Simulation summary

Task: estimate the r2SCAN meta-GGA result for Chevrel-phase KMo$_6$S$_8$.
Answer: largest atomic moment 0.12 μB and size of the spin polarisation at Fermi level 40 %

Task: estimate the r2SCAN+U+rVV10 result for TlFeF$_4$ (No. 189).
Answer: largest atomic moment 4.00 μB, magnetisation 0.00 T and lead of parallel spins over the best other order -77 meV per magnetic atom